Computed values

We ran r²SCAN on a learned potential's paths on magnesium vacancy hopping in MgP4 (P21/c, No. 14) (ion charge: 2, path: the easiest that leads in all three directions) and found that its 3D migration barrier is 1.89 eV.

When Sr migration by the vacancy mechanism in SrSnO3 (Imma) (charge: 2, path: the easiest that leads in all three directions) is calculated with r²SCAN on a learned potential's paths, the 3D migration barrier is 3.72 eV.

We ran r²SCAN on a learned potential's paths on Ni_i migration in Ni2HfSb (P63/mmc, No. 194) (path: the easiest that leads in all three directions) and found that its 3D migration barrier is 3.32 eV.